Computed values

Task: estimate the MS2 result for rock-salt BaSe (Fm-3m).
Answer: unit cell volume 290.5 Å³ and number of formula units Z 4

Task: estimate the DFT (r2SCAN) result for MgTiF6 (R-3).
Answer: volume of the conventional unit cell (hexagonal axes) 316.6 Å³, number of atoms in the cell 24 and volume per atom 13.19 Å³

Q: What does optB86b-vdW give for yttrium(III) telluride (Cmcm)?
A: The cell volume is 632.0 Å³ and the number of atoms in the cell is 20.

Q: What does PBEsol+U give for BaSrTi2O6 (Fm-3m)?
A: The conventional cell volume (40 atoms) is 495.5 Å³ and the volume per atom is 12.39 Å³.

Task: estimate the r2SCAN+rVV10 result for ScLi4H3O2 (R-3m).
Answer: unit-cell volume (hexagonal axes) 281.7 Å³ and number of atoms in the cell 30

Task: estimate the DFT (r2SCAN) result for MgCu2-type W2Zr.
Answer: conventional cell volume (Z = 8) 444.2 Å³

Q: What does PET-OMAD-S (machine-learned potential) give for ordered Cs0.25K0.75Cl (Cmmm)?
A: The conventional cell volume is 530.4 Å³ and the number of atoms in the cell is 16.

Q: What does DFT (r2SCAN) give for NbGaTe (I4/mmm)?
A: The cell volume is 267.2 Å³ and the number of formula units Z is 4.

Task: estimate the PBE+D3(BJ) result for Ga3AlC2O2 (Pm).
Answer: unit cell volume 98.35 Å³, number of formula units Z 1 and volume per atom 12.29 Å³

Task: estimate the DFT (PBE) result for HgTlCl3 (Pnma) (remark: it relaxed far from the starting structure).
Answer: volume of the conventional unit cell (20 atoms) 656.8 Å³

Q: What does PBE0 give for NaLuHgF6 (P-1)?
A: The conventional cell volume (Z = 2) is 221.8 Å³.

Q: What does PET-OMat-S (machine-learned potential) give for NbWIr6 (P-3m1)?
A: The unit cell volume is 239.0 Å³ and the number of atoms in the cell is 16.